Calculated properties

Calculations on Sr2Au2Al (#15) with r²SCAN yield a width of the energy range where the principal components of Re ε differ in sign of 0.00 eV and an avg. Im ε_inter for λ from 800 to 2500 nm of 39.
Calculations on Y3Au8Al3 (#12) with r²SCAN yield a width of the energy range where the principal components of Re ε differ in sign of 0.00 eV and an avg. Im ε_inter for λ from 800 to 2500 nm of 49.